First-principles data

compound & symmetry & method & remark & result \\
\hline
CdHgS2 & Cm, monoclinic & GGA-PBEsol & - & volume of the conventional unit cell 402.7 Å³; number of formula units Z 4; volume per atom 25.17 Å³ \\
rock-salt NaF & - & GGA-PBE & - & volume of the conventional unit cell 103.6 Å³; number of formula units Z 4; volume per atom 12.95 Å³ \\
HfCrIr6 & P4/mmm, tetragonal & SevenNet-l3i5 (machine-learned potential) & - & volume of the conventional unit cell (8 atoms) 118.1 Å³; volume per atom 14.76 Å³ \\
W3Tc & Pm-3n & r²SCAN & - & volume of the conventional unit cell 123.7 Å³; number of formula units Z 2 \\
GaAl & Pm-3m, cubic & MACE-MPA-0 (machine-learned potential) & - & volume of the conventional unit cell 35.39 Å³; number of atoms in the cell 2 \\
ZrMoO4 & P21/c & r²SCAN & - & volume of the conventional unit cell 274.8 Å³; number of formula units Z 4 \\
NaYRuH6 & F-43m, cubic & r²SCAN & - & volume of the conventional unit cell 342.1 Å³; number of formula units Z 4; volume per atom 9.502 Å³ \\
NiPtBi2O8 & P2/m, monoclinic & PET-OMat-S (machine-learned potential) & - & volume of the conventional unit cell 153.1 Å³; number of formula units Z 1 \\
Al2B4NAs5 & Cm & r²SCAN & - & volume of the conventional unit cell (Z = 2) 362.4 Å³ \\
Zr4C3N & Pm-3m, cubic & PET-OMAD-S (machine-learned potential) & - & volume of the conventional unit cell 99.72 Å³; number of formula units Z 1 \\
Cs3TlCd2Ti2O8 & P-4 & BEEF-vdW & - & volume of the conventional unit cell (Z = 1) 337.4 Å³ \\
ZrSi4Ge5 & Imm2, orthorhombic & GGA-PBEsol & - & volume of the conventional unit cell (Z = 2) 454.1 Å³ \\
Sn4C3Ge & P6_3mc, hexagonal & LDA & - & volume of the conventional unit cell (16 atoms) 283.5 Å³; volume per atom 17.72 Å³ \\
Ta10CoIr & C2/m & GGA-PBEsol & doubtful: it relaxed to a cell whose proportions differ from the given one's by over 8% & volume of the conventional unit cell 399.7 Å³; number of formula units Z 2 \\
Ag3Ni2F7 & Amm2, orthorhombic & r²SCAN+U & - & volume of the conventional unit cell (24 atoms) 316.6 Å³ \\
Zr6HfGeO16 & C2, monoclinic & MACE-MPA-0 (machine-learned potential) & - & volume of the conventional unit cell 556.4 Å³; number of atoms in the cell 48 \\